Calculated properties

Compound & Case & Functional & Result \\
\hline
monoclinic gallium(III) selenide & native Ga interstitial (Gaᵢ) & r²SCAN with HSE06 band edges & transition level above valence band (+3/+1) 0.99 eV; transition level below conduction band (+3/+1) 1.12 eV; transition level above valence band (+1/0) 1.87 eV; transition level below conduction band (+1/0) 0.24 eV; transition level above valence band (0/-1) 1.98 eV; transition level below conduction band (0/-1) 0.13 eV \\
monoclinic hafnium oxide & Al incorporated on the Hf sublattice (AlHf) & r²SCAN with HSE06 band edges & transition level above valence band (0/-1) 1.16 eV; transition level below conduction band (0/-1) 4.53 eV \\